First-principles data

Na2InI3 (space group Immm, #71) was studied in WC, where its cell volume (12 atoms) equals 427.1 Å³ and its volume per atom equals 35.59 Å³.
Within HSE06, Cd3Hg2S3Se2 (space group C2, #5) is found to have a cell volume of 540.4 Å³, a number of atoms in the cell of 20 and a volume per atom of 27.02 Å³.
Within r2SCAN+U, La3Mo4O12 (space group P1) is found to have a cell volume (19 atoms) of 256.9 Å³.
SrCu4Sb4 (space group I4/m, #87) was studied in PET-OMAD-S (machine-learned potential), where its cell volume (18 atoms) equals 386.3 Å³.
Within HSE06, HoSc(BO3)2 (space group R-3) is found to have a cell volume (hexagonal axes, Z = 3) of 324.9 Å³.
NaInTe2 (space group I4/mcm) was studied in HSE06, where its cell volume (16 atoms) equals 505.6 Å³.
TaW5 (space group P2/m, #10) was studied in PET-MAD-S 1.6 (machine-learned potential), where its cell volume (Z = 1) equals 97.42 Å³.
In2Ga (space group I4/mcm, #140) was studied in r2SCAN, where its cell volume (12 atoms) equals 285.6 Å³.
Within vdW-DF-cx, InGaS2 (space group P-6m2) is found to have a cell volume of 191.5 Å³ and a number of formula units Z of 2.
tetragonal BaTiO3 (space group P4mm) was studied in r2SCAN, where its cell volume (5 atoms) equals 64.91 Å³ and its volume per atom equals 12.98 Å³.
BaCu3Sb2 (space group C2/m, #12) was studied in r2SCAN+rVV10, where its cell volume (Z = 4) equals 524.9 Å³.
Mn4Ir7Ge6 (space group Im-3m) was studied in r2SCAN, where its cell volume (34 atoms) equals 519.9 Å³.
Within MACE-MPA-0 (machine-learned potential), Pb2SnHgTe4 (space group Imm2, #44) is found to have a cell volume of 1067 Å³, a number of formula units Z of 4 and a volume per atom of 33.33 Å³.
Within PBE+U, Co3Bi4O6F6 (space group P1, #1) is found to have a cell volume (Z = 1) of 287.9 Å³.
Within r2SCAN, Al8SiO14 (space group Cm, #8) is found to have a cell volume (Z = 2) of 440.7 Å³ and a volume per atom of 9.580 Å³.
Cu2HPSe4 (space group P1, #1) was studied in PBEsol, where its cell volume (8 atoms) equals 152.2 Å³.
SiNi3Ge2 (space group P3m1) was studied in PET-OMat-S (machine-learned potential), where its cell volume equals 163.4 Å³ and its number of atoms in the cell equals 12.
InGa2AlAs4 (space group Amm2, #38) was studied in LDA, where its cell volume equals 376.7 Å³ and its number of formula units Z equals 2.
Mn3Ni7 (space group C2/m, #12) was studied in MEAM (force field) (remark: not the ground state), where its cell volume (Z = 2) equals 227.5 Å³ and its volume per atom equals 11.37 Å³.
Within r2SCAN+SOC, Rb2NbCl6 (space group Fm-3m, #225) is found to have a cell volume (Z = 4) of 1023 Å³ and a volume per atom of 28.41 Å³.
Within PET-MAD-S 1.6 (machine-learned potential), PbLaS2F (space group P4/nmm) is found to have a cell volume of 243.1 Å³ and a number of formula units Z of 2.
Within PBEsol, W2TiTa2C5 (space group R3m, #160) is found to have a cell volume (hexagonal axes) of 314.0 Å³ and a number of formula units Z of 3.
Within r2SCAN+rVV10, ZnC8O4F4·4H2O (space group P-1) is found to have a cell volume (Z = 1) of 268.0 Å³.
TlCaZnBr5 (space group C2/c, #15) was studied in r2SCAN+rVV10, where its cell volume (32 atoms) equals 1049 Å³.